| Compound | Symmetry | Case | Method | Result |
|---|---|---|---|---|
| orthorhombic Sr3As2 | #62 | - | r2SCAN and r2SCAN+rVV10 | static relative permittivity 16 |
| triclinic LiSrLa3ZnSb2O12 | #1 | - | DFT-r2SCAN | E_form -2.7 eV atom⁻¹ |
| orthorhombic HfSnS3 | #62 | tin-on-hafnium antisite defect (SnHf) | r2SCAN+rVV10 with HSE06 band edges | no-phonon line energy for hole trapping by the defect in charge state -1 1.31 eV; d_FC (hole capture, initial charge state -1) 0.43 eV; avg. phonon energy (h⁺ capture at q = -1) 28 meV; lower bound on the electron–phonon coupling strength (Huang–Rhys S) for hole capture at defect charge -1 15.4; classical barrier for nonradiative hole capture in charge state -1 0.46 eV; peak emission energy E_em for hole capture at charge -1 (if radiative) 0.88 eV |
| triclinic Mg4FeO5 | #2 | - | r2SCAN+U | main component V_zz of the EFG tensor at Fe 18.7 ×10²¹ V/m²; η of the EFG at Fe 0.24 |
| orthorhombic Sc3Hf4Zr | #25 | - | DFT-r2SCAN | main component V_zz of the EFG tensor at Zr -6.14 ×10²¹ V/m²; η of the EFG at Zr 0.06; Zr quadrupolar coupling constant C_Q (absolute value) 26.1 MHz; highest zero-field quadrupole resonance frequency of the Zr nuclei 7.84 MHz |
| trigonal Mo2CoNi2Si4 | #164 | (10-10) surface, slab thickness = 9.8 Å | PET-OMat-S (machine-learned potential) | surface energy γ 1.4 J/m² |
| rhombohedral BiInSe3 | #160 | valence-band holes | HSE06+SOC | peak thermoelectric power factor per relaxation time at 300 K for a thermopower magnitude of 100 μV/K or more 3.0 ×10¹⁰ W/(m K² s); peak thermoelectric power factor per relaxation time at 600 K for a thermopower magnitude of 100 μV/K or more 19 ×10¹⁰ W/(m K² s) |
| monoclinic C12H15N3S2 | #9 | - | r2SCAN+rVV10 | elastic tensor component C11 16.4 GPa; elastic tensor component C12 13.7 GPa; elastic tensor component C13 7.1 GPa; elastic tensor component C22 19.8 GPa; elastic tensor component C23 6.1 GPa; elastic tensor component C33 17.4 GPa |
| hexagonal SrNi6Si4 | #187 | - | DFT-r2SCAN | g(E_F) 0.45 per eV per atom |
| rhombohedral MoPd4 | #166 | ε_biax = +0.75% in the (0001) plane | DFT-HSE06 | computed bandgap 0.0 eV |
| orthorhombic La3Ni | #62 | - | PBE0 | magnetic moment 0.0 μB per atom |
| orthorhombic ScTiCu4Al2 | #70 | neutral copper vacancy (VCu), periodic cell with 32 atoms | DFT-PBEsol | electronic DOS in a window of about ±0.4 eV centered on the Fermi energy 0.349 states/eV per atom |